1. Ta5NbSn2 in P-4m2, no. 115: DFT (r2SCAN) free-carrier plasma energy without interband screening 3.69 eV, opaque-surface solar absorptance α_sol 43 %, visible light transmittance of a 10 nm film 18 %, mean ε2 over 800–2500 nm (interband only, no Drude term) 34
2. C8H16N2O8S2 in P-1, no. 2, pressurized to 6 GPa: r2SCAN+D3(BJ) d_max from N to its first coordination shell 1.033 angstrom, change in cell volume -14.98 %
3. Ag3Cl2F in I4/mmm, no. 139: DFT (r2SCAN) m_h* (ab plane) 0.56 m_0, c-axis hole effective mass 43 m_0
4. Ni3Zn2Ge in Cmmm, no. 65: DFT (r2SCAN) free-carrier plasma energy without interband screening 6.17 eV, unscreened plasma energy (minimum over polarisation directions) 5.85 eV, ħω of the lowest plasmon 16.38 eV, −ε_1/ε_2 at 633 nm 0.30, opaque-surface solar absorptance α_sol 39 %, visible light transmittance of a 10 nm film 39 %
5. LaScO3 in R-3c, no. 167: r2SCAN+rVV10 magnetic moment 0.00 μ_B/atom
6. Rb2KWF6 in Fm-3m, no. 225: r2SCAN+U volume per atom 18.8 Å3/atom
7. Ge4TeSe3 in Pmn2_1, no. 31, antisite Ge on the Te sublattice (Ge_Te): the study of a defect (r2SCAN+rVV10, against HSE06's band edges) defect formation energy (DFE) with E_F at the center of the band gap, under defect-favoring growth conditions 0.80 eV, defect formation energy at mid-gap on the lowest-energy site under the most favorable growth conditions 0.80 eV
8. CdHg4SeTe4 in Imm2, no. 44: r2SCANh volume per atom 33.8 Å3/atom